tetragonal FeRuP (P4/nmm); DFT (r2SCAN); energy above the convex hull: 14 meV per atom; energy of cohesion: 5.19 eV per atom; electronic DOS g(E_F): 0.30 per eV per atom; band value of the electronic specific heat coefficient: 2.10 mJ/(mol K²); mass per unit volume: 8.48 g/cm3